Computed values

Within HSE06 with r2SCAN's spin-orbit shift, SnO on MoTeSe is found to have a calculated band gap Eg of the bottom layer of 1.59 eV and a calculated band gap Eg of the top layer of 3.96 eV. Within HSE06 with r2SCAN's spin-orbit shift, a bilayer with MgPSe3 on top of PtO2 is found to have a calculated band gap Eg of the bottom layer of 3.43 eV and a calculated band gap Eg of the top layer of 3.04 eV.